Calculated properties

r2SCAN predicts that RhNi2Sn in P4/mmm has a conventional cell volume (4 atoms) of 54.31 Å³.
r2SCAN gives monoclinic Sr4AsSbBr2 in P2/m, monoclinic a conventional cell volume of 281.4 Å³, a number of atoms in the cell of 8 and a volume per atom of 35.17 Å³.